Simulation summary

| crystal | symmetry | theory | magnetic moment [μB per atom] |
|---|---|---|---|
| UWN2 | Pnma | r²SCAN | 0.47 |